Rb2CuCl2F2 (I4/mmm)
functional: r²SCAN+U
EFG Vzz (Rb): 3.70 ×10²¹ V/m²
ηQ(Rb): 0.00
magnitude of the Rb quadrupole coupling constant: 11.9 MHz
Rb NQR frequency ν_NQR (highest line): 5.97 MHz
EFG Vzz (Cu): 23.3 ×10²¹ V/m²
ηQ(Cu): 0.00

U2Mn2C3 (C2/m)
functional: r2SCAN
EFG Vzz (Mn): -5.62 ×10²¹ V/m²
ηQ(Mn): 0.46
magnitude of the Mn quadrupole coupling constant: 44.9 MHz
Mn NQR frequency ν_NQR (highest line): 13.0 MHz

KCdZnCl5 (C2/c)
functional: r²SCAN+rVV10
EFG Vzz (Zn): -1.25 ×10²¹ V/m²
ηQ(Zn): 0.89
magnitude of the Zn quadrupole coupling constant: 3.70 MHz
Zn NQR frequency ν_NQR (highest line): 0.997 MHz

C2H18CdN2O12S2 (P-1)
functional: r²SCAN+rVV10
EFG Vzz (N): 2.70 ×10²¹ V/m²
ηQ(N): 0.34
magnitude of the N quadrupole coupling constant: 1.33 MHz
N NQR frequency ν_NQR (highest line): 1.11 MHz
EFG Vzz (Cd): 3.35 ×10²¹ V/m²
ηQ(Cd): 0.95